orthorhombic Mg5Ag6Ga [#71] / r2SCAN / L* value 87 / a* value -2 / b* coordinate in CIELAB colour space -5 / C* 5
tetragonal La2AgAu3In4 [#115] / r2SCAN / L* value 77 / a* value 5 / b* coordinate in CIELAB colour space 8 / C* 9
orthorhombic WMoRhPt [#47] / r2SCAN / L* value 83 / a* value -1 / b* coordinate in CIELAB colour space 1 / C* 1
monoclinic AgSb2Se4 [#12] / r2SCAN+rVV10 / L* value 74 / a* value -1 / b* coordinate in CIELAB colour space -4 / C* 5
hexagonal YbCuGe [#194] / r2SCAN / L* value 83 / a* value -1 / b* coordinate in CIELAB colour space 9 / C* 9
orthorhombic Ca3Mg4Rh4 [#71] / r2SCAN / L* value 78 / a* value 2 / b* coordinate in CIELAB colour space 0.00 / C* 2
tetragonal La2PtCu3Ga4 [#115] / r2SCAN / L* value 80 / a* value 1 / b* coordinate in CIELAB colour space 7 / C* 8
monoclinic Ag5Au7 [#12] / r2SCAN / L* value 93 / a* value -4 / b* coordinate in CIELAB colour space 38 / C* 38